DFT results

NdAl3(BO3)4 [C2/c] was studied in DFT (r2SCAN), where its electron effective mass equals 2.00 m_e.

Hf2AgZn6 [P6/mmm] was studied in DFT (r2SCAN), where its principal EFG component Vzz at the Hf site equals -17.2 ×10²¹ V/m², its asymmetry parameter η of the Hf EFG tensor equals 0.00, its size of the Hf NMR quadrupolar coupling CQ equals 1401 MHz, its highest Hf NQR frequency equals 300 MHz, its principal EFG component Vzz at the Ag site equals -3.28 ×10²¹ V/m² and its asymmetry parameter η of the Ag EFG tensor equals 0.00.

Within DFT (r2SCAN), BiZnVO5 [P21/c] is found to have a calculated smallest direct gap including spin–orbit coupling (SOC) of 3.24 eV.

Within r2SCAN+rVV10, C12H21N2NaS [P-1] is found to have a dE_g/dP of -60.6 meV/GPa, a calculated dE_g/d ln V of 0.69 eV, a calculated slope of the minimum direct gap vs. ln(V/V0) of 0.66 eV and a K of 11.5 GPa.

BaMg2Zn [Cmcm] was studied in DFT (r2SCAN), where its ε2 at 3 eV excluding the intraband (Drude) term equals 6.3 and its ε2 at 5 eV excluding the intraband (Drude) term equals 2.6.

the RbGdTe4 (100) surface [P4/nbm] (2 Te termination above RbGd, from the bulk band edges) was studied in r2SCAN+rVV10, where its surface EA equals 3.74 eV.

AgZnGaSe3 [Cm] was studied in HSE06 with spin–orbit coupling, where its S (undoped, highest-σ direction, 900 K) equals -176 μV K⁻¹, its intrinsic thermopower along the second most conductive direction at 900 K equals -571 μV K⁻¹ and its intrinsic Seebeck coefficient along the least conductive principal axis at 900 K equals -648 μV K⁻¹.

Mn4Cu2Au2N [I4/mmm] was studied in DFT (r2SCAN), where its enthalpy of formation equals -0.32 eV atom⁻¹.